compound  space group  theory  remark  result
W2IrCo  I4/mmm  PBEsol  -  volume of the unit cell (Z = 2) 110.3 Å³
Nb4TeS  Imma  HSE06+D3(BJ)  -  unit cell volume 443.7 Å³; number of formula units Z 4
yttrium gallium oxide (YGaO3)  R-3c  SevenNet-0 (machine-learned potential)  -  unit cell volume (hexagonal axes, 30 atoms) 341.3 Å³
Al4As3Sb  R3m  GFN1-xTB (tight binding)  -  cell volume V (hexagonal axes) 541.5 Å³; number of formula units Z 3; volume per atom 22.56 Å³
KSbTe2  R-3m  r2SCAN  -  unit cell volume (hexagonal axes) 430.3 Å³; number of formula units Z 3
Sr2H2O2ClBr  P3m1  PBEsol  -  cell volume (Z = 1) 150.0 Å³
SrSnO3  Cmcm  PBEsol  -  volume of the conventional unit cell 264.5 Å³; number of formula units Z 4; volume per atom 13.22 Å³
sodium indium sulfide (NaInS2)  R-3m  HSE06  -  unit-cell volume (hexagonal axes, 12 atoms) 251.8 Å³; volume per atom 20.98 Å³
intermetallic TiAgAl3  P3m1  optB86b-vdW  -  cell volume V 90.42 Å³; number of formula units Z 1
intermetallic AgGa  P-6m2  PET-MAD-S 1.6 (machine-learned potential)  -  cell volume (Z = 1) 34.34 Å³
CrGeSe3  R-3  r2SCAN+rVV10  -  volume of the conventional unit cell (hexagonal axes) 676.8 Å³; number of atoms in the cell 30; volume per atom 22.56 Å³
U6Ni3Cu3Sb8  C2  r2SCAN  -  cell volume (40 atoms) 876.4 Å³; volume per atom 21.91 Å³
w-BN  P63mc  HSEsol  -  conventional cell volume (Z = 2) 23.08 Å³
η2-AlCu  -  SevenNet-0 (machine-learned potential)  -  conventional cell volume 280.0 Å³; number of formula units Z 10
Ca16CoSi7O32  P1  r2SCAN  -  unit cell volume (Z = 1) 692.2 Å³; volume per atom 12.36 Å³
osmium tetraoxide (OsO4)  C2/c  optB86b-vdW  -  conventional cell volume 318.8 Å³; number of atoms in the cell 20; volume per atom 15.94 Å³
intermetallic NbW2Mo  Pmmm  PBEsol  -  volume of the unit cell 63.94 Å³; number of formula units Z 1
CdZn3Se3Te  R3m  HSE06  -  volume of the conventional unit cell (hexagonal axes) 623.1 Å³; number of formula units Z 3
triiron silicide (Fe3Si)  P63/mmc  r2SCAN  doubtful  cell volume V 91.85 Å³; number of formula units Z 2
ZrRh2Pd  P4/mmm  WC  -  unit cell volume 61.06 Å³; number of atoms in the cell 4
silver copper chloride (AgCuCl2)  P4/mmm  SevenNet-l3i5 (machine-learned potential)  -  unit cell volume (4 atoms) 79.39 Å³; volume per atom 19.85 Å³
zirconium tungsten sulfide (ZrWS4)  P-6m2  GFN1-xTB (tight binding)  doubtful: it relaxed to a cell whose proportions differ from the given one's by over 8%  volume of the conventional unit cell 113.9 Å³; number of formula units Z 1
FeB-type HfSi  Pnma  vdW-DF3-opt2  -  unit cell volume 135.4 Å³; number of formula units Z 4
ruthenium aluminum silicide (Ru2AlSi)  Fm-3m  PBE  -  cell volume 206.7 Å³; number of atoms in the cell 16; volume per atom 12.92 Å³